Calculated properties

Crystal & Space group & Method & Result \\
\hline
hR24-WB$_{3}$ & R-3m, rhombohedral & vdW-DF3-opt2 & conventional cell volume (hexagonal axes) 219.9 Å³; number of atoms in the cell 24 \\
Au$_{3}$Cu & I4/mmm, tetragonal & r2SCAN+D4 & conventional cell volume (Z = 2) 127.8 Å³ \\
NbSTe & R3m, rhombohedral & PBEsol & conventional cell volume (hexagonal axes) 198.6 Å³; number of formula units Z 3 \\
NaErCl$_{4}$ & P2/c, monoclinic & r2SCAN & conventional cell volume (12 atoms) 322.6 Å³ \\
K3FeO4 & Pnma & r2SCAN+U & conventional cell volume (Z = 4) 537.9 Å³; volume per atom 16.81 Å³ \\
B$_{6}$N$_{5}$P & P-62m, hexagonal & GFN1-xTB (tight binding) & conventional cell volume (Z = 1) 118.3 Å³ \\
L10 NiPt & - & revPBE & conventional cell volume 27.37 Å³; number of atoms in the cell 2 \\
WGe3O8 & C2 & LDA & conventional cell volume 336.9 Å³; number of atoms in the cell 24 \\
V$_{3}$S & I-42m, tetragonal & r2SCAN & conventional cell volume (32 atoms) 399.7 Å³ \\
YPdSb2 & P4/nmm & SevenNet-l3i5 (machine-learned potential) & conventional cell volume (8 atoms) 190.5 Å³ \\
ZnInPSe & R3m, rhombohedral & BLYP & conventional cell volume (hexagonal axes) 324.6 Å³; number of atoms in the cell 12 \\
NiCuAl2 & P4/mmm & PW91 & conventional cell volume 50.95 Å³; number of atoms in the cell 4 \\
SbI$_{3}$ & P-31m, trigonal & LDA & conventional cell volume (Z = 2) 312.9 Å³ \\
HfMoCN & R3m, rhombohedral & r2SCAN & conventional cell volume (hexagonal axes) 133.1 Å³; number of atoms in the cell 12 \\
In$_{7}$GaAs$_{8}$ & F-43m, cubic & r2SCAN+rVV10 & conventional cell volume 1753 Å³; number of atoms in the cell 64 \\
ScSbO4 & Cmmm & PET-OMAD-S (machine-learned potential) & conventional cell volume 142.8 Å³; number of formula units Z 2; volume per atom 11.90 Å³ \\